compound  space group  functional  QE at 266 nm [%]
Ca2CeO4  Pbam, #55  a photodiode's simulation (drift-diffusion, with HSE06's gap and AMSET on r2SCAN's bands)  95